{"formula": "V3Se4", "sg": "C2/m", "xc": "DFT-HSE06", "electron effective mass [electron masses]": 0.65}
{"formula": "ZrInF5", "sg": "C2/c", "xc": "DFT-r2SCAN", "distance to the next valence band [eV]": 0.67}
{"formula": "rock-salt MgO", "case": "+3.6% isotropic strain within the (110) plane", "xc": "DFT-HSE06", "calculated band gap [eV]": 5.79, "measured": "unstrained MgO (NaCl type, Fm-3m): band gap = 8.0 eV"}
{"formula": "TaCu3Se2S2", "sg": "Cmm2", "case": "absolute temperature 300 K", "xc": "DFT-r2SCAN", "cubic forces at classical thermal displacements percent of harmonic": 19, "four phonon percent of heat carrying phonons scattering": 12, "tunnelling percent of conductivity": 1}
{"formula": "Zr3InF15", "sg": "R-3c", "xc": "DFT-r2SCAN", "field gradient Vzz (In) [×10²¹ V/m²]": -0.80, "field gradient's asymmetry (In)": 0.00, "quadrupole coupling size (In) [MHz]": 14.9, "highest NQR line (In) [MHz]": 2.49, "field gradient Vzz (Zr) [×10²¹ V/m²]": -4.31, "field gradient's asymmetry (Zr)": 0.54}
{"formula": "Ga5AuCa2", "sg": "Cmcm", "xc": "DFT-r2SCAN", "unscreened plasma energy of free electrons [eV]": 3.85, "least unscreened plasma energy over polarisations [eV]": 2.90, "lowest plasmon [eV]": 12.72, "plasmonic quality −ε1/ε2 at 633 nm": 0.24, "sunlight absorbed by an opaque piece [%]": 37, "daylight through a 10 nm film [%]": 18}
{"formula": "Ba3SiI2", "sg": "Fddd", "xc": "r²SCAN+rVV10", "formation energy [eV per atom]": -1.34}
{"formula": "amorphous Al47Ti30Hf15Si8 oxide", "xc": "DFT-r2SCAN", "remark": "a learned potential made the glass", "static dielectric constant": 13.8}